Ga5Sb3Te3 (Pmm2), on the lattice of Al5Sb3Te3 / sX-LDA / calculated band-gap energy: 0.4 eV
K2ZrSi3O9 (P63/m), electrons / r²SCAN+SOC / max. power factor/τ (T = 600 K): 21 ×10¹⁰ W/(m K² s) / max. power factor/τ (T = 900 K): 25 ×10¹⁰ W/(m K² s)
C2/m Ni3Sn4(100)/R-3m As(0001) / r²SCAN+rVV10 / ideal work of separation: 1.44 J/m2 / minimum distance across the interface d_min: 2.20 Å / contact potential difference V_CPD: -0.230 eV
rock-salt SrS (Fm-3m), Y on Sr's site, in the growth that favours it most / r²SCAN+rVV10 with HSE06 band edges (remark: further charges may be stable) / formation energy with the Fermi level at midgap: -1.07 eV